{"compound": "C28H28N2Ni2O14", "space_group": "P-1", "method": "r2SCAN+rVV10", "principal EFG component Vzz at the N site [×10²¹ V/m²]": -6.74, "N quadrupolar asymmetry parameter ηQ": 0.19, "N quadrupolar coupling magnitude [MHz]": 3.33, "position of the highest-frequency peak in the nitrogen NQR spectrum [MHz]": 2.66, "principal EFG component Vzz at the Ni site [×10²¹ V/m²]": -1.58, "Ni quadrupolar asymmetry parameter ηQ": 0.58}
{"compound": "Ga3Na3Te2O12 garnet", "method": "r2SCAN meta-GGA", "principal EFG component Vzz at the Na site [×10²¹ V/m²]": 0.53, "Na quadrupolar asymmetry parameter ηQ": 0.67, "Na quadrupolar coupling magnitude [MHz]": 1.34, "position of the highest-frequency peak in the sodium NQR spectrum [MHz]": 0.721, "principal EFG component Vzz at the Ga site [×10²¹ V/m²]": -2.42, "Ga quadrupolar asymmetry parameter ηQ": 0.00}
{"compound": "Bi2MnZr6", "space_group": "P-62m", "method": "r2SCAN meta-GGA", "principal EFG component Vzz at the Mn site [×10²¹ V/m²]": 2.55, "Mn quadrupolar asymmetry parameter ηQ": 0.07, "Mn quadrupolar coupling magnitude [MHz]": 20.4, "position of the highest-frequency peak in the manganese NQR spectrum [MHz]": 6.11, "principal EFG component Vzz at the Bi site [×10²¹ V/m²]": 6.06, "Bi quadrupolar asymmetry parameter ηQ": 0.01}
{"compound": "Ag2SbSeS2", "space_group": "Cmc2_1", "method": "r2SCAN+rVV10", "principal EFG component Vzz at the Se site [×10²¹ V/m²]": 34.0, "Se quadrupolar asymmetry parameter ηQ": 0.37, "principal EFG component Vzz at the S site [×10²¹ V/m²]": 13.0, "S quadrupolar asymmetry parameter ηQ": 0.43, "S quadrupolar coupling magnitude [MHz]": 21.8, "position of the highest-frequency peak in the sulfur NQR spectrum [MHz]": 11.2}
{"compound": "Pd2PuSi2", "space_group": "I4/mmm", "method": "r2SCAN meta-GGA", "principal EFG component Vzz at the Pd site [×10²¹ V/m²]": -0.37, "Pd quadrupolar asymmetry parameter ηQ": 0.83, "Pd quadrupolar coupling magnitude [MHz]": 5.91, "position of the highest-frequency peak in the palladium NQR spectrum [MHz]": 1.61, "principal EFG component Vzz at the Si site [×10²¹ V/m²]": 1.23, "Si quadrupolar asymmetry parameter ηQ": 0.44}
{"compound": "RuLaBa2O6", "space_group": "C2/m", "method": "r2SCAN meta-GGA", "principal EFG component Vzz at the Ba site [×10²¹ V/m²]": -3.27, "Ba quadrupolar asymmetry parameter ηQ": 0.86, "Ba quadrupolar coupling magnitude [MHz]": 18.7, "position of the highest-frequency peak in the barium NQR spectrum [MHz]": 10.4, "principal EFG component Vzz at the La site [×10²¹ V/m²]": -2.55, "La quadrupolar asymmetry parameter ηQ": 0.90}
{"compound": "CuLa4Ge8", "space_group": "Pmm2", "method": "r2SCAN meta-GGA", "principal EFG component Vzz at the Cu site [×10²¹ V/m²]": 1.12, "Cu quadrupolar asymmetry parameter ηQ": 0.28, "Cu quadrupolar coupling magnitude [MHz]": 5.94, "position of the highest-frequency peak in the copper NQR spectrum [MHz]": 3.00}
{"compound": "SnAuDy", "space_group": "P6_3mc", "method": "r2SCAN meta-GGA", "principal EFG component Vzz at the Sn site [×10²¹ V/m²]": 9.52, "Sn quadrupolar asymmetry parameter ηQ": 0.00}
{"compound": "Y6PdBi2", "space_group": "P-62m", "method": "r2SCAN+rVV10", "principal EFG component Vzz at the Pd site [×10²¹ V/m²]": 13.4, "Pd quadrupolar asymmetry parameter ηQ": 0.00, "Pd quadrupolar coupling magnitude [MHz]": 213, "position of the highest-frequency peak in the palladium NQR spectrum [MHz]": 64.0, "principal EFG component Vzz at the Bi site [×10²¹ V/m²]": -7.72, "Bi quadrupolar asymmetry parameter ηQ": 0.00}
{"compound": "Mg4Y3", "space_group": "P6_3/m", "method": "r2SCAN meta-GGA", "principal EFG component Vzz at the Y site [×10²¹ V/m²]": 3.87, "Y quadrupolar asymmetry parameter ηQ": 0.93}
{"compound": "Cs2AgI", "space_group": "Cmcm", "method": "r2SCAN+rVV10", "principal EFG component Vzz at the Ag site [×10²¹ V/m²]": 8.63, "Ag quadrupolar asymmetry parameter ηQ": 0.72, "principal EFG component Vzz at the I site [×10²¹ V/m²]": -0.86, "I quadrupolar asymmetry parameter ηQ": 0.53, "I quadrupolar coupling magnitude [MHz]": 14.3, "position of the highest-frequency peak in the iodine NQR spectrum [MHz]": 4.08}
{"compound": "MgNi2Al3", "space_group": "P4/mmm", "method": "r2SCAN meta-GGA", "principal EFG component Vzz at the Mg site [×10²¹ V/m²]": -0.07, "Mg quadrupolar asymmetry parameter ηQ": 0.00, "Mg quadrupolar coupling magnitude [MHz]": 0.334, "position of the highest-frequency peak in the magnesium NQR spectrum [MHz]": 0.100, "principal EFG component Vzz at the Ni site [×10²¹ V/m²]": 0.04}